DFT results

* VO2 (P1): r2SCAN+U and HSE06 highest electromechanical coupling k² in the thickness-shear mode 4.5 %, largest effective e31 of a substrate-clamped film 1.52 C m⁻², largest energy harvesting figure of merit e31,f²/ε 7.4 GPa
* MgFe3Cr8O16 (P-4m2): r2SCAN+U and HSE06 highest electromechanical coupling k² in the thickness-shear mode 0.1 %, largest effective e31 of a substrate-clamped film 0.14 C m⁻², largest energy harvesting figure of merit e31,f²/ε 0.17 GPa